At the r²SCAN level, Zn3Mo [#221] shows a current spin polarization P (majority minus minority) of 0.00 %, a smallest principal value of the plasma frequency tensor of 4.01 eV, a maximum plasma frequency over all directions of 4.01 eV, a resistivity–MFP product of 20.8 10⁻¹⁶ Ω m², a product of bulk resistivity and mean free path along the most favourable axis of 20.8 10⁻¹⁶ Ω m² and a resistivity × electron MFP, worst axis of 20.8 10⁻¹⁶ Ω m².